We ran r²SCAN on HfPdGa5 (P4/mmm) and found that its DOS at E_F with SOC is 0.31 per eV per atom.

We ran r²SCAN on IrPt2Ga8 (C2/m, monoclinic) and found that its DOS at E_F with SOC is 0.26 per eV per atom.

When MnPt7Si2 (I4/mmm, tetragonal) is calculated with r²SCAN, the DOS at E_F with SOC is 0.40 per eV per atom and the atomisation energy per atom including spin-orbit effects is 5.50 eV atom⁻¹.

When Hf4RuRh3 (P4/mmm, tetragonal) is calculated with r²SCAN, the DOS at E_F with SOC is 0.78 per eV per atom and the atomisation energy per atom including spin-orbit effects is 6.62 eV atom⁻¹.

When Y2IrPd3Ge4 (P4mm, tetragonal) is calculated with r²SCAN, the DOS at E_F with SOC is 0.48 per eV per atom.

When Y2RuIrGa4 (Amm2) is calculated with r²SCAN, the DOS at E_F with SOC is 0.68 per eV per atom.

When Y4Ru3Au (P4/mmm, tetragonal) is calculated with r²SCAN, the DOS at E_F with SOC is 0.41 per eV per atom.

When Ta5VW2 (I4/mmm, tetragonal) is calculated with r²SCAN, the DOS at E_F with SOC is 0.98 per eV per atom and the atomisation energy per atom including spin-orbit effects is 7.21 eV atom⁻¹.